r2SCAN meta-GGA predicts that orthorhombic GeLi2S2Se (Cmc2_1) has a mean Bader charge (Li) of 0.89 e, a mean Bader charge (Ge) of 1.29 e, a mean Bader charge (Se) of -0.78 e and a mean Bader charge (S) of -1.14 e.
r2SCAN+rVV10 gives rhombohedral AgCl6K3Mg (R-3m) a mean Bader charge (K) of 0.87 e, a mean Bader charge (Ag) of 0.60 e, a mean Bader charge (Mg) of 1.73 e and a mean Bader charge (Cl) of -0.82 e.
r2SCAN+rVV10 predicts that Ag6TaVSe8 (P-4m2) has a mean Bader charge (Ag) of 0.28 e, a mean Bader charge (Ta) of 1.73 e, a mean Bader charge (V) of 1.40 e and a mean Bader charge (Se) of -0.60 e.
r2SCAN+rVV10 gives CsTlGeOS2 (C2/m) a mean Bader charge (Cs) of 0.83 e, a mean Bader charge (Tl) of 0.58 e, a mean Bader charge (Ge) of 1.83 e, a mean Bader charge (O) of -1.29 e and a mean Bader charge (S) of -0.98 e.
r2SCAN meta-GGA gives tetragonal AlCo2Hf2Ir2Zn (P-4m2) a mean Bader charge (Hf) of 1.68 e, a mean Bader charge (Co) of -0.44 e, a mean Bader charge (Ir) of -2.28 e, a mean Bader charge (Zn) of 0.26 e and a mean Bader charge (Al) of 1.84 e.
r2SCAN meta-GGA predicts that cubic Al16Pt7Ti6 (Fm-3m) has a mean Bader charge (Ti) of 1.05 e, a mean Bader charge (Pt) of -4.69 e and a mean Bader charge (Al) of 1.66 e.
r2SCAN+rVV10 predicts that monoclinic CeCsLiTe3 (P2_1/m) has a mean Bader charge (Cs) of 0.79 e, a mean Bader charge (Li) of 0.87 e, a mean Bader charge (Ce) of 1.69 e and a mean Bader charge (Te) of -1.12 e.
r2SCAN meta-GGA predicts that monoclinic IrSbTe (P2_1/c) has a mean Bader charge (Ir) of -0.62 e, a mean Bader charge (Sb) of 0.57 e and a mean Bader charge (Te) of 0.05 e.